r2SCAN+rVV10 predicts that Cd₃Sb₂ (cadmium antimonide) (P4₂/nmc, No. 137) has a unit cell volume (Z = 8) of 1214 Å³ and a volume per atom of 30.34 Å³.

MACE-MPA-0 (machine-learned potential) predicts that SnSi₂Ge₃ (P3m1, No. 156) has a unit cell volume (Z = 1) of 144.4 Å³ and a volume per atom of 24.07 Å³.

DFT (r2SCAN) gives α-aluminum fluoride a unit cell volume (hexagonal axes, 24 atoms) of 256.7 Å³.

hybrid DFT (HSE06) predicts that Ba₄GeBr₁₀ (I4/m, No. 87) has a unit cell volume of 1085 Å³ and a number of formula units Z of 2.

EAM (force field) gives the Ta-Mo compound TaMo₂ (I4/mmm, No. 139) a unit cell volume of 97.78 Å³, a number of formula units Z of 2 and a volume per atom of 16.30 Å³.

DFT-PBEsol gives the Sc-Ru-Ir compound Sc₆RuIr₄ (Immm, No. 71) a unit cell volume (22 atoms) of 382.3 Å³.

optB86b-vdW gives HfTiC (Pmn21) a unit cell volume (Z = 2) of 87.94 Å³.

DFT-PBEsol gives spinel CoNi2O4 (Fd-3m) (remark: doubtful) a unit cell volume of 521.1 Å³ and a number of formula units Z of 8.

DFT-PBE gives Mo₂Ru₂CN₃ (P3m1, No. 156) a unit cell volume (Z = 1) of 83.92 Å³.

r2SCAN0 predicts that AgBr₃ (silver bromide) (R3̄m, No. 166) has a unit cell volume (hexagonal axes, 12 atoms) of 379.9 Å³ and a volume per atom of 31.66 Å³.

BLYP gives ZrPt2 (I4/mmm) a unit cell volume of 112.7 Å³ and a number of formula units Z of 2.

DFT (r2SCAN) predicts that RbCu₂TaS₄ (rubidium copper tantalum sulfide) (Pma2, No. 28) has a unit cell volume of 427.4 Å³, a number of formula units Z of 2 and a volume per atom of 26.71 Å³.

DFT (r2SCAN) predicts that the Ca-Ru-Cu compound Ca₃RuCu₂ (Pnma, No. 62) has a unit cell volume of 1143 Å³ and a number of formula units Z of 8.

r2SCANh gives cadmium metagermanate ilmenite (R3̄, No. 148) a unit cell volume (hexagonal axes) of 336.3 Å³ and a number of formula units Z of 6.

DFT-PBEsol predicts that Cd₅HgS₄Se₂ (P3m1, No. 156) has a unit cell volume (Z = 1) of 313.0 Å³.

DFT (r2SCAN) gives RhCo6 (C2/m) a unit cell volume (Z = 2) of 159.9 Å³.

DFT-PBEsol predicts that GeSb2Te4 (R-3m) has a unit cell volume (hexagonal axes) of 606.1 Å³ and a number of atoms in the cell of 21.

r2SCAN+U+rVV10 gives KMnO2 (Pmmn) a unit cell volume of 103.7 Å³ and a number of atoms in the cell of 8.

MACE-MPA-0 (machine-learned potential) gives the Mn-Ni-Cu compound MnNi₃Cu₃ (I4mm, No. 107) a unit cell volume of 165.2 Å³ and a number of atoms in the cell of 14.

DFT (r2SCAN) gives Zr4O (R-3) a unit cell volume (hexagonal axes, 45 atoms) of 860.8 Å³.

N12 predicts that HfWZr₂C₄ (hafnium tungsten zirconium carbide) (R3̄m, No. 166) has a unit cell volume (hexagonal axes, Z = 3) of 279.0 Å³ and a volume per atom of 11.63 Å³.

DFT (r2SCAN) gives BaRhGe₃ (barium rhodium germanide) (I4mm, No. 107) a unit cell volume of 212.1 Å³ and a number of formula units Z of 2.

hybrid DFT (HSE06) predicts that the Ti-W-Pd compound Ti₂WPd (P4/mmm, No. 123) has a unit cell volume of 62.67 Å³ and a number of atoms in the cell of 4.

optB86b-vdW gives gamma'-MoC (P63/mmc) a unit cell volume of 83.44 Å³, a number of atoms in the cell of 8 and a volume per atom of 10.43 Å³.